DFT results

formula	symmetry	system	theory	remark	result
PdAuSn4	P4/mmm	-	PBEsol	-	bulk modulus K 86 GPa
orthorhombic KNaS3	Cmc21	-	r2SCAN+rVV10	-	crystallographic density D_x 2.13 g/cm3; decomposition energy ΔE_d (compound minus competing phases) 13 meV/atom; crystal binding energy relative to isolated atoms 3.15 eV/atom
monoclinic AgNpO6Sr2	C2/m	-	r2SCAN shifted to the HSE06 gap	-	static refractive index n(0) 2.26; ε_∞ 5.11; index of refraction at 589 nm 2.47; long-wavelength birefringence 0.295; 589 nm birefringence 0.500; lowest photon energy with direct absorption coefficient α_dir ≥ 1 μm⁻¹ 2.52 eV
monoclinic CaO4Sr	C2	-	r²SCAN	-	E_hull 18 meV/atom; crystal binding energy relative to isolated atoms 4.65 eV/atom; crystallographic density D_x 3.83 g/cm3
rhombohedral Cu6Ga	R-3	-	r²SCAN	-	Cu 3d orbital occupancy per atom 9.8; centre of gravity of the occupied Cu 3d states with respect to the Fermi energy -3.10 eV; Ga 4s orbital occupancy per atom 1.2; centre of gravity of the occupied Ga 4s states with respect to the Fermi energy -7.35 eV; Ga 4p orbital occupancy per atom 2.8; centre of gravity of the occupied Ga 4p states with respect to the Fermi energy -4.47 eV
GaN0.969P0.031	F-43m	random alloy	r²SCAN	-	cell volume per atom 11.6 A^3/atom
TaVO4	I41md	temperature: 300	r2SCAN+U	-	4-phonon to total scattering rate ratio τ_4ph⁻¹/τ_tot⁻¹ for heat-carrying modes (phonon BTE, r2SCAN+U, 300 K) 5.7 %; phonon mean free path at 50% cumulative lattice thermal conductivity at room temperature (BTE, r2SCAN+U) 54.5 nm
RbGd2Ag3Te5	Cmcm	-	r2SCAN+rVV10	-	net spin moment 0.00 μB per atom
Ti3MnCu2Al3	P-62m	-	r²SCAN	-	Ti 3d orbital occupancy per atom 3.0; centre of gravity of the occupied Ti 3d states with respect to the Fermi energy -1.67 eV; Mn 3d orbital occupancy per atom 6.0; centre of gravity of the occupied Mn 3d states with respect to the Fermi energy -1.65 eV; Cu 3d orbital occupancy per atom 9.7; centre of gravity of the occupied Cu 3d states with respect to the Fermi energy -3.45 eV
Li2S(111)/GaAs(111)A interface, coincidence cell 3	-	-	r2SCAN+rVV10	-	work per unit area to separate the interface into two free surfaces 0.770 J m-2; minimum distance across the interface d_min 2.51 Å; potential step due to the interface dipole -1.62 eV
orthorhombic AgCuS (copper silver sulfide)	Pnma	substitutional Co impurity at the Cu site (Co_Cu)	r2SCAN with HSE06 band edges	-	N_unpaired (q = +1) 3; N_unpaired (q = 0) 2
cubic NTaZr3	Pm-3m	-	SevenNet-0 (machine-learned potential)	-	isotropic aggregate V_P 5.088 km s⁻¹; transverse elastic wave velocity in the polycrystal 2.477 km s⁻¹; Debye temperature from elastic constants 311.8 K
tetragonal CrTa3	P4/mmm	neutral B in an interstitial position (B_i), 32-site supercell	r²SCAN	-	density of states N(E) averaged over approximately E_F ± 0.4 eV 1.010 states/eV per atom
orthorhombic AgCa6Si2	Immm	-	r²SCAN	-	formation energy from the elements -0.35 eV/atom
triclinic Ba3Bi2F12	P1	-	r2SCAN+SOC	-	SOC-induced valence-band spin splitting 27 meV; VB spin-splitting coefficient α 0.13 eV Å; conduction-band spin splitting 670 meV
trigonal FeTe2V	P3m1	-	r2SCAN+rVV10	the magnetic order is undecided	net spin moment 0.00 μB per atom
Sr6TiO8	Fm-3m	electrons	r2SCAN+SOC	-	maximum power factor divided by relaxation time at room temperature 18 ×10¹⁰ W/(m K² s); maximum power factor divided by relaxation time at 600 K 35 ×10¹⁰ W/(m K² s); maximum power factor divided by relaxation time at 900 K 39 ×10¹⁰ W/(m K² s)
triclinic InSSbTe2	P1	neutral missing In atom (v_In) (site 2 of 2), 30-site supercell	r2SCAN+D4	-	calculated HOMO-LUMO energy gap ΔE_HL 0.000 eV
cubic Br6Fr2InY	Fm-3m	-	r2SCAN+rVV10 shifted to the HSE06 gap	-	lowest photon energy with direct absorption coefficient α_dir ≥ 10 μm⁻¹ 4.43 eV; absorption coefficient at 589 nm from direct transitions 0.00 per μm; theoretical maximum power conversion efficiency of a 0.5 μm thick solar cell from direct absorption 0.9 %
MgAg2ZnAl	P3m1	-	r²SCAN	-	mean Bader basin volume V_Bader of Mg 6.4 Å3; mean Bader basin volume V_Bader of Ag 26.0 Å3; mean Bader basin volume V_Bader of Zn 17.9 Å3; mean Bader basin volume V_Bader of Al 14.7 Å3
monoclinic hafnium dioxide	P21/c	substitutional Ti impurity at the Hf site (Ti_Hf)	r2SCAN with HSE06 band edges	further charges may be stable	acceptor ionization energy (0/−) 3.93 eV; (0/−) CTL below the CBM 1.76 eV; (−/2−) CTL above the VBM 5.03 eV
triclinic Cu4Ni2Pt	P-1	-	PBEsol	-	formation energy from the elements -0.04 eV/atom
monoclinic BaCrCsO4	P21/m	-	r2SCAN+U	-	net spin moment 0.14 μB per atom
rhombohedral Ge3N8SiSn2	R3m	+1.5% strain applied along the [0001] axis	PET-OMat-S (machine-learned potential)	-	average lattice thermal conductivity at room temperature 7.902 W/mK; phonon thermal conductivity perpendicular to the c-axis at room temperature 8.245 W/mK; c-axis lattice thermal conductivity at room temperature 7.217 W/mK; isotropic average of the lattice thermal conductivity tensor at room temperature in the absence of isotopic disorder 8.084 W/mK